Calculated properties

## Pd3Ni3Se8 (R-3m, rhombohedral)
DFT (r2SCAN) results
conventional cell volume (hexagonal axes, 42 atoms): 805.1 Å³

## Ni4ZnO5 (I4/m, tetragonal)
r²SCAN+U results
cell volume V (Z = 2): 185.2 Å³

## MnSe (Cmcm, orthorhombic)
DFT (r2SCAN) results
remark: not the ground state
cell volume V: 165.4 Å³
number of atoms in the cell: 8
volume per atom: 20.67 Å³

## trirutile-type Ta2NiO6
rev-vdW-DF2 results
volume of the unit cell (18 atoms): 204.8 Å³

## Ni4CaC (Cmcm, orthorhombic)
DFT (r2SCAN) results
unit-cell volume (24 atoms): 366.0 Å³

## Hg2Pb2S3Se (P3m1, trigonal)
DFT (PBEsol) results
cell volume V: 243.9 Å³
number of atoms in the cell: 8

## ZnCdMg2O4 (C2/m, monoclinic)
DFT (PBE) results
remark: doubtful: the cell isn't fully relaxed
unit-cell volume (16 atoms): 175.8 Å³

## HgBaS2 (I4/mcm, tetragonal)
r²SCAN+rVV10 results
cell volume: 450.9 Å³
number of formula units Z: 4
volume per atom: 28.18 Å³

## TaTi2Ge (P4/mmm, tetragonal)
DFT (r2SCAN) results
volume of the unit cell: 65.40 Å³
number of formula units Z: 1

## AlGaAg2O4 (Pbcn, orthorhombic)
DFT (r2SCAN) results
unit cell volume: 367.4 Å³
number of atoms in the cell: 32

## Na2Be4B4O11 (P1, triclinic)
r²SCANh results
volume of the conventional unit cell: 1594 Å³
number of atoms in the cell: 168

## In3AlN4 (Cm, monoclinic)
GFN1-xTB (tight binding) results
unit cell volume (16 atoms): 257.3 Å³

## In5AsSb4 (I-4m2)
DFT (r2SCAN) results
volume of the unit cell (20 atoms): 677.4 Å³

## Co2MnMo (P4/mmm, tetragonal)
DFT (r2SCAN) results
volume of the unit cell (4 atoms): 51.08 Å³

## IrZrAs (P42/mmc, tetragonal)
PET-OMat-S (machine-learned potential) results
cell volume V (6 atoms): 118.6 Å³
volume per atom: 19.77 Å³

## Ag2Se (Cmcm, orthorhombic)
hybrid DFT (HSE06) results
volume of the unit cell: 294.0 Å³
number of formula units Z: 4